DFT results

At the r2SCAN+rVV10 level, amorphous 82.1SnO₂-15.4HfO₂-2.6In₂O₃ (mol%) (remark: a learned potential made the glass) shows a S_vib(300 K) of 2.37 k_B per atom and a ZPVE of 68.6 meV/atom.

At the r2SCAN+rVV10 level, amorphous 54HfO₂-24TiO₂-22ZrO₂ (mol%) (remark: a learned potential made the glass) shows a S_vib(300 K) of 2.27 k_B per atom and a ZPVE of 70.0 meV/atom.

At the r2SCAN+rVV10 level, amorphous 49.5Nb₂O₅-33.9Ta₂O₅-16.5HfO₂ (mol%) (remark: a learned potential made the glass) shows a S_vib(300 K) of 2.39 k_B per atom and a ZPVE of 71.4 meV/atom.

At the r2SCAN+rVV10 level, amorphous 77.3SiO₂-15.3P₂O₅-7.4Y₂O₃ (mol%) (remark: a learned potential made the glass) shows a S_vib(300 K) of 1.83 k_B per atom and a ZPVE of 101 meV/atom.

According to r2SCAN+rVV10, amorphous Al57Si33Y10 oxide (remark: a learned potential made the glass) has a S_vib(300 K) of 1.73 k_B per atom and a ZPVE of 93.1 meV/atom.

According to r2SCAN+rVV10, amorphous Hf79Si21 oxynitride with 7% N (remark: a learned potential made the glass) has a S_vib(300 K) of 2.30 k_B per atom and a ZPVE of 75.4 meV/atom.

According to r2SCAN+rVV10, amorphous Zn65In30Ga5 oxide (remark: a learned potential made the glass) has a S_vib(300 K) of 2.79 k_B per atom and a ZPVE of 58.6 meV/atom.

According to r2SCAN+rVV10, amorphous Si69Y31 oxynitride with 20% N (remark: a learned potential made the glass) has a S_vib(300 K) of 1.84 k_B per atom and a ZPVE of 93.3 meV/atom.

At the r2SCAN+rVV10 level, amorphous 81.8In₂O₃-18.2ZnO (mol%) (remark: a learned potential made the glass) shows a S_vib(300 K) of 2.77 k_B per atom and a ZPVE of 59.0 meV/atom.

According to r2SCAN+rVV10, amorphous As₁₁Se₈₉ (remark: a learned potential made the glass) has a S_vib(300 K) of 5.34 k_B per atom and a ZPVE of 24.6 meV/atom.

At the r2SCAN+rVV10 level, amorphous W36Nb31Ta28Pb5 oxide (remark: a learned potential made the glass; the cells have voids) shows a S_vib(300 K) of 2.56 k_B per atom and a ZPVE of 72.3 meV/atom.

At the r2SCAN+rVV10 level, amorphous 82.7SiO₂-11.7B₂O₃-5.6ZrO₂ (mol%) (remark: a learned potential made the glass; the cells have voids) shows a S_vib(300 K) of 1.72 k_B per atom and a ZPVE of 108 meV/atom.

At the r2SCAN+rVV10 level, amorphous In₁₂Se₈₈ (remark: a learned potential made the glass) shows a S_vib(300 K) of 5.35 k_B per atom and a ZPVE of 23.6 meV/atom.

At the r2SCAN+rVV10 level, amorphous 26.2Ta₂O₅-46.2ZrO₂-15.4Y₂O₃-12.3Sc₂O₃ (mol%) (remark: a learned potential made the glass) shows a S_vib(300 K) of 2.37 k_B per atom and a ZPVE of 68.4 meV/atom.

According to r2SCAN+rVV10, amorphous 95.8TiO₂-4.2Nb₂O₅ (mol%) (remark: a learned potential made the glass) has a S_vib(300 K) of 2.07 k_B per atom and a ZPVE of 74.4 meV/atom.

At the r²SCAN level, amorphous Ni₆₀Fe₃₄Cu₆ (remark: a learned potential made the glass; some cells are partly ordered) shows a S_vib(300 K) of 3.67 k_B per atom and a ZPVE of 35.7 meV/atom.

According to r²SCAN, amorphous Fe₇₅B₂₀Zr₅ (remark: a learned potential made the glass) has a S_vib(300 K) of 3.02 k_B per atom and a ZPVE of 48.7 meV/atom.

At the r2SCAN+rVV10 level, amorphous 70.1SiO₂-26B₂O₃-3.9Li₂O (mol%) (remark: a learned potential made the glass) shows a S_vib(300 K) of 1.66 k_B per atom and a ZPVE of 114 meV/atom.

According to r2SCAN+rVV10, amorphous 30.7Al₂O₃-51HfO₂-18.3SiO₂ (mol%) (remark: a learned potential made the glass) has a S_vib(300 K) of 1.94 k_B per atom and a ZPVE of 83.3 meV/atom.

According to r²SCAN, amorphous Co82C7B6P5 (remark: a learned potential made the glass) has a S_vib(300 K) of 3.24 k_B per atom and a ZPVE of 44.6 meV/atom.

At the r2SCAN+rVV10 level, amorphous Sb17As11Se61S11 (remark: a learned potential made the glass) shows a S_vib(300 K) of 5.14 k_B per atom and a ZPVE of 25.4 meV/atom.

At the r2SCAN+rVV10 level, amorphous Ge₂₂In₁₃Se₆₅ (remark: a learned potential made the glass) shows a S_vib(300 K) of 4.87 k_B per atom and a ZPVE of 27.0 meV/atom.

According to r2SCAN+rVV10, amorphous 53.8In₂O₃-38.5SnO₂-7.7GeO₂ (mol%) (remark: a learned potential made the glass) has a S_vib(300 K) of 2.60 k_B per atom and a ZPVE of 63.5 meV/atom.

At the r²SCAN level, amorphous Ni63Ti21P16 (remark: a learned potential made the glass) shows a S_vib(300 K) of 3.45 k_B per atom and a ZPVE of 39.4 meV/atom.

At the r2SCAN+rVV10 level, amorphous 61.4SiO₂-20.5Li₂O-18.1GeO₂ (mol%) (remark: a learned potential made the glass) shows a S_vib(300 K) of 1.85 k_B per atom and a ZPVE of 92.7 meV/atom.

At the r2SCAN+rVV10 level, amorphous Si₈Se₇₈Te₁₄ (remark: a learned potential made the glass) shows a S_vib(300 K) of 5.27 k_B per atom and a ZPVE of 26.4 meV/atom.

At the r2SCAN+rVV10 level, amorphous La₀.₅₄Hf₀.₄₆O₁.₃₆₈N₀.₂₄₁ (remark: a learned potential made the glass) shows a S_vib(300 K) of 2.89 k_B per atom and a ZPVE of 57.0 meV/atom.

At the r2SCAN+rVV10 level, amorphous Al78Y22 oxide (remark: a learned potential made the glass) shows a S_vib(300 K) of 1.82 k_B per atom and a ZPVE of 84.3 meV/atom.

According to r2SCAN+rVV10, amorphous C₅₁H₄₉ (1.536 g/cc) (remark: a learned potential made the glass) has a S_vib(300 K) of 0.760 k_B per atom and a ZPVE of 234 meV/atom.

At the r2SCAN+rVV10 level, amorphous Hf51La29Sc20 oxynitride with 19% N (remark: a learned potential made the glass) shows a S_vib(300 K) of 2.62 k_B per atom and a ZPVE of 62.3 meV/atom.

According to r²SCAN, amorphous Cu₅₀Hf₅₀ (remark: a learned potential made the glass) has a S_vib(300 K) of 4.77 k_B per atom and a ZPVE of 24.6 meV/atom.

According to r2SCAN+rVV10, amorphous Al55Hf35Si10 oxide (remark: a learned potential made the glass) has a S_vib(300 K) of 1.90 k_B per atom and a ZPVE of 83.5 meV/atom.